First-principles data

With DFT (r2SCAN), we obtain for 6H-Ba3CaIr2O9 (#15) a mean vibrational wavenumber of the Ba sublattice of 82 1/cm, a mean vibrational wavenumber of the Ca sublattice of 270 1/cm, a mean vibrational wavenumber of the Ir sublattice of 201 1/cm and a mean vibrational wavenumber of the O sublattice of 382 1/cm. Calculations on Cl1 Ir2 N1 Y4 (#166) (no spin) with r2SCAN+D4 yield a theoretical energy band gap of 0.00 eV. With r2SCAN+U shifted to the HSE06 gap, we obtain for F1 Mn1 O1 (#92) a theoretical offset of the absorption onset above the band gap of 0.21 eV, a direct absorption onset at α = 10 μm⁻¹ of 2.59 eV, an absorption coefficient at 589 nm from direct transitions of 0.00 per μm and a photovoltaic efficiency limit of a 0.5 μm film from direct optical transitions of 14.2 %. Calculations on La2CoO5 (lanthanum cobalt oxide) (#1) with r2SCAN+U yield an O 2p orbital occupancy per atom of 4.8 and an oxygen 2p band centre (filled states only, valence band top at zero) of -1.99 eV. With DFT (r2SCAN), we obtain for rhombohedral ErOF a mean Er Bader volume of 12.2 Å3, a mean O Bader volume of 13.5 Å3 and a mean F Bader volume of 12.0 Å3. With DFT (r2SCAN), we obtain for intermetallic LuRuGa2 (#11) a main component Vzz of the EFG tensor at Lu of -14.7 ×10²¹ V/m², an EFG asymmetry parameter η at the Lu site of 0.76, an abs(CQ) for Lu of 1241 MHz, a highest ν_NQR(Lu) of 249 MHz, a main component Vzz of the EFG tensor at Ru of -4.64 ×10²¹ V/m² and an EFG asymmetry parameter η at the Ru site of 0.23. Calculations on Pt7ZnGe2 (platinum zinc germanide) (#139) with DFT (r2SCAN) yield a ħω_p (intraband, unscreened) of 3.88 eV, a ħω of the lowest plasmon of 21.17 eV, a Q_LSP (−ε′/ε″) at 633 nm of 0.17, an absorptance averaged over the solar spectrum in the opaque limit of 35 %, a visible transmittance T_vis at a film thickness of 10 nm of 18 % and a hyperbolic spectral bandwidth Δ(ħω) of 0.00 eV. Calculations on TbRuB2 (terbium ruthenium boride) (#62) with DFT (r2SCAN) yield a main component Vzz of the EFG tensor at Ru of 6.55 ×10²¹ V/m², an EFG asymmetry parameter η at the Ru site of 0.78, an abs(CQ) for Ru of 72.9 MHz, a highest ν_NQR(Ru) of 20.0 MHz, a main component Vzz of the EFG tensor at B of 0.26 ×10²¹ V/m² and an EFG asymmetry parameter η at the B site of 0.90. With DFT (r2SCAN), we obtain for hexagonal CaAl2O4 (at 300 K) a median free path of the heat carriers of 19 nm, a median group speed of heat-conducting phonon modes of 3.1 km/s and a median τ of heat-carrying phonons of 4.4 ps. Calculations on Ti3VS6 (titanium vanadium sulfide) (#163) with hybrid DFT (HSE06) yield a theoretical energy band gap of 0.20 eV. In the lab, V0.3333TiS2 (alloy) shows a band gap of 0 eV (a metal, no gap). With SevenNet-l3i5 (machine-learned potential), we obtain for ordered Y2NiAl0.5Ga0.5 (#123) a formation energy referenced to the P4/mmm phases of Y2NiGa and Y2NiAl of 1.427 meV atom⁻¹. Calculations on C10H8N2O7P2Sn3 (P-1) with r2SCAN+rVV10 yield an E_above_hull of 174 meV atom⁻¹, a cohesive energy (E_coh) of 5.14 eV per atom, a density of 2.91 g cm⁻³ and a ΔHf (incl. SOC) of -0.678 eV per atom. Calculations on Pb2O3 (lead oxide) (#14) with DFT (r2SCAN) yield an E_form of -1.10 eV per atom. As measured, Pb2O3 (P21/c) has a formation enthalpy of -491.7 kJ/mol (298 K). With hybrid DFT (HSE06), we obtain for Li2TcBr6 (R-3) a theoretical energy band gap of 2.73 eV. Calculations on Pt3V2S8 (Pbam) with DFT (r2SCAN) yield a shortest Pt–S distance of 2.30 Å and a shortest V–S distance of 2.34 Å. Calculations on As2 Cd1 Hg4 I4 (#4) with r2SCAN+rVV10 yield a hole mass along an axis tilted 8° from [101] of 1.7 m_e, a hole mass along an axis tilted 6° from [10−1] of 2.7 m_e and a hole effective mass along [010] of 4.7 m_e. With r2SCAN+rVV10, we obtain for Ba4 P2 S1 (#227) a C11 of 33.0 GPa, a C12 of 29.0 GPa and a C44 of 9.9 GPa. Calculations on H at an interstitial site (H_i) in ordered GeSe0.5S0.5 (#11) (in the growth that favours it most) with r2SCAN+rVV10 with HSE06 band edges yield a defect formation energy at mid-gap of 1.61 eV. Calculations on Rb5H4Cl (Immm) with SOGGA yield a minimum optical phonon frequency ω_min at the Γ point (imaginary modes negative) of 29.47 1/cm, an average high-frequency dielectric constant of 2.813 and a long-wavelength refractive index n∞ averaged over polarisation directions of 1.677. With r2SCAN+U+rVV10, we obtain for MnSn2Br6 (manganese tin bromide) (#12) an E_above_hull of 12 meV atom⁻¹, a density of 4.83 g cm⁻³ and a ΔHf (incl. SOC) of -0.954 eV per atom. With DFT (r2SCAN), we obtain for intermetallic TiZn3Ga3 (#166) a main component Vzz of the EFG tensor at Ti of 0.34 ×10²¹ V/m², an EFG asymmetry parameter η at the Ti site of 0.00, an abs(CQ) for Ti of 2.05 MHz, a highest ν_NQR(Ti) of 0.440 MHz, a main component Vzz of the EFG tensor at Zn of -7.82 ×10²¹ V/m² and an EFG asymmetry parameter η at the Zn site of 0.48. With r2SCAN+rVV10, we obtain for Ag2PtMoTe6 (silver platinum molybdenum telluride) (#143) an E_form of -0.20 eV per atom. With DFT (r2SCAN), we obtain for intermetallic ScCoAl2 (#63) a plasma frequency ωp of 4.03 eV, a root mean square (RMS) electron velocity on the Fermi surface of 3.81 ×10⁵ m/s, a λ × ρ0 of 12.1 ×10⁻¹⁶ Ω m², a lowest Drude plasma frequency of 3.63 eV, a largest principal value of ωp of 4.35 eV and an electrical resistivity times electron mean free path (ρ·λ) for transport along the best axis of 10.9 ×10⁻¹⁶ Ω m². Calculations on Y2GaSb (yttrium gallium antimonide) (#63) with r2SCAN+rVV10 yield a partial DOS of Y 4d states at EF per eV and Y atom of 0.47, a partial DOS of Ga 4s states at EF per eV and Ga atom of 0.003, a partial DOS of Ga 4p states at EF per eV and Ga atom of 0.16, a partial DOS of Sb 5s states at EF per eV and Sb atom of 0.001 and a partial DOS of Sb 5p states at EF per eV and Sb atom of 0.074. Calculations on CrIr (P-6m2) with PBEsol+DMFT at 600 K with a fixed double counting yield a magnetic-ion character at the poorer band edge in DMFT, set to 0 if gapless or if a wide band determines the gap of 0.00 %. Calculations on NiPt8Au2 (C2/m) with DFT (r2SCAN) yield a mean net atomic charge of Ni from Bader analysis of 0.64 e, a mean net atomic charge of Pt from Bader analysis of -0.08 e and a mean net atomic charge of Au from Bader analysis of 0.02 e. Calculations on RbKPuF6 (rubidium potassium plutonium fluoride) (#163) with r2SCAN+U yield a local magnetic moment on Pu of 3.51 Bohr magnetons. Calculations on intermetallic La8CuIn2 (#12) with DFT (r2SCAN) yield a R(450 nm) of 64 %, a R(550 nm) of 63 %, a R(633 nm) of 64 % and a R(650 nm) of 64 %. Calculations on the (100) surface of Mo1 Na1 O5 Sb1 (#14) (Sb termination above O, from the bulk band edges) with hybrid DFT (HSE06) yield a conduction band minimum below the vacuum level of 1.83 eV. With vdW-DF3-opt1, we obtain for Cs2PdSe2 (cesium palladium selenide) (#55) an orientationally averaged effective hole mass (harmonic average) of 0.909 m_e. Calculations on electron carriers in Ca4 Ge1 N4 (#14) with HSE06 + spin-orbit coupling yield a thermoelectric power (TEP) at 300 K with doping of 1e+18 per cubic centimetre of -368 μV/K, a thermoelectric power (TEP) at 300 K with doping of 1e+19 per cubic centimetre of -181 μV/K and a thermoelectric power (TEP) at 300 K with doping of 1e+20 per cubic centimetre of -55 μV/K. With r2SCAN+rVV10 shifted to the HSE06 gap, we obtain for Rb2K2OAt2 (I4/mmm) a static index of refraction (electronic only) of 1.78, an ε_inf of 3.17, an index of refraction n for 589 nm light of 1.87, a zero-frequency electronic birefringence Δn(0) of 0.039, a double refraction for 589 nm light of 0.063 and a direct absorption onset at α = 1 μm⁻¹ of 2.23 eV.